Simulation summary

[r2SCAN] NiRhZn [P-3m1]: magnetization = 0.34 T, spin polarization P at the Fermi energy = -52 %
[r2SCAN+rVV10] Ce2NpS6Tl3 [C2/m]: magnetization = 0.21 T
[r2SCAN] Cr4NbV3 [P4/mmm]: magnetization = 0.31 T, spin polarization P at the Fermi energy = -71 %
[r2SCAN] Fe7Ti5 [P-3m1]: magnetization = 0.73 T, spin polarization P at the Fermi energy = 7 %
[r2SCAN+rVV10] CsCuScBr6 [P1]: magnetization = 0.042 T
[r2SCAN] BaCu2F8 [P-1]: magnetization = 0.30 T
[r2SCAN] Si3Y3Zn [Imm2]: magnetization = 0.039 T, spin polarization P at the Fermi energy = -10 %
[r2SCAN] Sc6Co5Cu [Immm]: magnetization = 0.14 T, spin polarization P at the Fermi energy = 38 %
[r2SCAN] Cr6MoV5 [Cmmm]: magnetization = 0.25 T, spin polarization P at the Fermi energy = -63 %
[r2SCAN+U] Rb2FeCl2F2 [C2/m]: magnetization = 0.29 T
[r2SCAN] Ca2Co4Ge3P [P4mm]: magnetization = 0.074 T, spin polarization P at the Fermi energy = 19 %
[r2SCAN+U] tungsten(V) oxide (W2O5) [Cmmm]: magnetization = 0.25 T, spin polarization P at the Fermi energy = 98 %
[r2SCAN] Ru6SnY12 [Im-3]: magnetization = 0.047 T, spin polarization P at the Fermi energy = -9 %
[r2SCAN] Ga2Hf2Sc [P4/mbm]: magnetization = 0.13 T, spin polarization P at the Fermi energy = 39 %
[r2SCAN] B6Cr2Fe21 [Fm-3m]: magnetization = 1.70 T, spin polarization P at the Fermi energy = -19 %
[r2SCAN] O8Rb3Re2 [R-3m]: magnetization = 0.048 T, spin polarization P at the Fermi energy = 100 %